DFT results

compound, symmetry, method, wire-grid extinction ratio at 248 nm [dB], wire-grid transmittance at 248 nm [%]
WMo2B3, "Cmcm, orthorhombic", "Meep, on r2SCAN+D4", 40.3, 40